First-principles data

Sr7Bi3O2 (I4/mmm) by r2SCAN+rVV10 → ΔEf -1.72 eV per atom
GaAlBP3 (Cm, no. 8) by RPA@r2SCAN → ΔEf -0.47 eV per atom
Pb6B10O21 (P-1) by HSE06 → computed bandgap 4.36 eV
Pb2ZnS3 (Immm, no. 71) by rVV10+SOC → cell volume per atom 23.9 A^3/atom